First-principles data

r²SCAN+rVV10 gives PtSeS (space group P2₁2₁2₁) an E_form of -0.3 eV per atom.
r²SCAN+rVV10 predicts that CsCdAuS2 (space group Cmme) has an E_form of -0.9 eV per atom.
r2SCAN meta-GGA predicts that TlInF4 (space group P4/mmm) has an E_form of -2.5 eV per atom.
r2SCAN meta-GGA predicts that Mg2Ir (space group I4/mmm) has an E_form of -0.4 eV per atom.